We ran r²SCAN+U on RbU2O6 (Imma) and found that its cell volume V is 702.0 Å³ and its number of formula units Z is 4.